First-principles data

- MgOsB (space group P6222), no spin: DFT (r2SCAN) volume 14.0 Å3/atom
- 35% CuBr-alloyed CuI:Li (N_Li = 10^19.25 cm⁻³, T_growth = 250 °C, anion share = 0.6): VASP (PBEsol with hybrid band edges) base-10 logarithm of the hole concentration per cm³ 18.03, acceptor transition level relative to the VBM 0.181 eV, common logarithm of the compensating charge per cubic centimetre 17.97
- KCaBi (space group P4/nmm): r2SCAN, of the electrons alone optical anisotropy Δn 0.218, real part of the refractive index 2.480
- HfZr2N3 (space group I4/mmm): PW91 volume 12.1 Å3/atom